zinc oxide (0001)A [P6_3mc]/hafnium diselenide (0001) [P-3m1] interface; r²SCAN+rVV10 with HSE06 band edges; valence-band edge of the film above that of the substrate: -2.06 eV; conduction-band edge of the film above that of the substrate: -0.539 eV
ZnLi2SeS (space group P3m1); DFT (r2SCAN) (remark: without LO-TO splitting); highest phonon wavenumber at q = 0 (without LO–TO splitting): 414 cm^-1
CuEu (space group Pnma), 151Eu Mössbauer spectrum; DFT (r2SCAN); Eu isomer shift δ (vs. EuF3): -5.5 mm/s; Eu quadrupole interaction eQV_zz: 9.02 mm/s; principal component of the electric field gradient at the europium site: 7.18 ×10²¹ V/m²; asymmetry parameter η of the Eu EFG tensor: 0.96
Nb3TaPN3 (space group Cm); PET-OMAD-S (machine-learned potential); V/N: 11.9 Å^3/atom
Ge2V2O7 (space group C2/c); r²SCAN+U; stiffness matrix element C44: 65.4 GPa; stiffness matrix element C55: 49.3 GPa; stiffness matrix element C66: 51.4 GPa; stiffness matrix element C15: 15.4 GPa; stiffness matrix element C25: 13.7 GPa; stiffness matrix element C35: 25.0 GPa
HfRh5P (space group P4/mmm); DFT (r2SCAN); principal component of the electric field gradient at the hafnium site: -6.90 ×10²¹ V/m²; asymmetry parameter η of the Hf EFG tensor: 0.00; size of the Hf NMR quadrupolar coupling CQ: 562 MHz; highest NQR transition frequency for Hf: 121 MHz; principal component of the electric field gradient at the phosphorus site: 1.91 ×10²¹ V/m²; asymmetry parameter η of the P EFG tensor: 0.00
V3Ir on amorphous HfO2; r²SCAN with HSE06 band edges (remark: a learned potential made the glass; doubtful); barrier height ΦBp: 3.927 eV
ZrLa (space group Pm-3m); RPA@r²SCAN; enthalpy of formation: 0.31 eV per atom
Bi2TbLi3 (space group P-3m1), holes; r²SCAN + SOC (remark: The undoped crystal's own electrons and holes change the coefficient by 10 μV/K or more up to 10²⁰ per cm³ at 300 K, up to 10²⁰ at 600 K and up to 10²⁰ at 900 K, and the second set's often at heavier doping and lower temperature too. Those values, of which some even have their sign reversed, hang on the overlap, and on giving electrons and holes the same relaxation time. r2SCAN can close a real gap. In the DFT code and without spin-orbit coupling, HSE06 gives these bands a gap of 0.02 eV); max. power factor/τ (T = 300 K): 2.0 ×10¹⁰ W/(m K² s); max. power factor/τ (T = 600 K): 7.3 ×10¹⁰ W/(m K² s); max. power factor/τ (T = 900 K): 15 ×10¹⁰ W/(m K² s)
Fd-3m MgAl2O4(100) on Fm-3m ThO2(110), fit 2; r²SCAN+rVV10 with HSE06 band edges; valence-band edge of the film above that of the substrate: -0.625 eV; conduction-band edge of the film above that of the substrate: 0.614 eV
Co3Fe2Mn (space group P4/mmm); revTPSS; V/N: 11.2 Å^3/atom
CaWO4 (space group I41/a), interstitial W, in the growth that favours it most; r²SCAN with HSE06 band edges (remark: further charges may be stable); formation energy with the Fermi level at midgap: 2.66 eV
Y2Ni (space group P3m1), (0001) surface; DFT (r2SCAN); surface energy per unit area: 1.00 J/m^2
fcc elemental thallium; DFT (r2SCAN); enthalpy of formation: 0.02 eV per atom
PdRhMg2 (space group Fm-3m); DFT (r2SCAN); real part of the relative permittivity at 633 nm: -7.9; ε″(633 nm): 17
PdCu (space group R-3m), neutral C interstitial, 32-atom cell, Pd-rich; hybrid DFT (HSE06) (remark: doubtful: it includes the strain energy of another functional's geometry); E_f: 2.05 eV